Simulation summary

1. Cu2InGaS4 (space group I-42m): r2SCAN meta-GGA volume of the conventional unit cell 317.1 Å³, number of formula units Z 2, volume per atom 19.82 Å³
2. V3WMo4 (space group P4/mmm): r2SCAN meta-GGA volume of the conventional unit cell (Z = 1) 117.5 Å³
3. HfZr2NbN4 (space group P3m1, #156): r2SCAN meta-GGA volume of the conventional unit cell (Z = 1) 92.55 Å³
4. Sc4AlGa3 (space group Cm, #8): PET-OMAD-S (machine-learned potential) volume of the conventional unit cell 305.6 Å³, number of atoms in the cell 16, volume per atom 19.10 Å³
5. Ba2AuSe2Br (space group R-3m, #166): SCAN volume of the conventional unit cell (hexagonal axes, Z = 3) 693.4 Å³
6. Ta6CN5 (space group P-6m2, #187): DFT (PBEsol) volume of the conventional unit cell (Z = 1) 128.7 Å³, volume per atom 10.72 Å³
7. Cs2Ca4SiAs2 (space group I4/mmm): r2SCAN meta-GGA volume of the conventional unit cell (Z = 2) 627.1 Å³
8. TaTi3Si4 (space group Pmmm, #47): PET-OMAD-S (machine-learned potential) volume of the conventional unit cell 116.5 Å³, number of atoms in the cell 8, volume per atom 14.56 Å³
9. PtPd4Cu4 (space group I4/mmm, #139): r2SCAN meta-GGA volume of the conventional unit cell 244.3 Å³, number of formula units Z 2
10. HfW2Si2C5 (space group R3m, #160): PET-OMAD-S (machine-learned potential) volume of the conventional unit cell (hexagonal axes) 369.9 Å³, number of atoms in the cell 30
11. Zn7Sn (space group Fm-3m, #225): DFT (PBEsol) volume of the conventional unit cell 509.5 Å³, number of formula units Z 4
12. AlBNP (space group P-6m2, #187): PBE+D3 volume of the conventional unit cell (Z = 1) 58.58 Å³
13. CdRhPdZn (space group F-43m, #216): DFT-LDA volume of the conventional unit cell 230.0 Å³, number of atoms in the cell 16
14. BaMnCu2 (space group P4/mmm, #123): SevenNet-l3i5 (machine-learned potential) volume of the conventional unit cell 79.09 Å³, number of formula units Z 1, volume per atom 19.77 Å³
15. K9Ga25As20 (space group P-43m, #215): r²SCAN+rVV10 volume of the conventional unit cell 1240 Å³, number of atoms in the cell 54
16. FeInHf2O6 (space group P21/c): r²SCAN+U volume of the conventional unit cell 1021 Å³, number of formula units Z 8
17. La8AuAl2 (space group C2/m): r2SCAN meta-GGA volume of the conventional unit cell (Z = 2) 697.6 Å³
18. Hf2CN (space group P63/mmc, #194): DFT (PBEsol) volume of the conventional unit cell (8 atoms) 97.32 Å³
19. SbAgSe2 (space group R-3m, #166): rVV10 volume of the conventional unit cell (hexagonal axes) 298.3 Å³, number of formula units Z 3
20. RuAl2Co (space group Fm-3m, #225): DFT (PBE) volume of the conventional unit cell 202.1 Å³, number of formula units Z 4
21. spinel manganese thiochromite: r²SCANh volume of the conventional unit cell 1043 Å³, number of atoms in the cell 56, volume per atom 18.63 Å³
22. Ca2CuO2Br (space group R-3m): LDA+U volume of the conventional unit cell (hexagonal axes, 18 atoms) 321.5 Å³
23. C40 NbSi2 (space group P6222): r2SCAN meta-GGA volume of the conventional unit cell (9 atoms) 131.0 Å³
24. ZnHfS3 (space group Pnma, #62): r2SCAN meta-GGA volume of the conventional unit cell (Z = 4) 454.8 Å³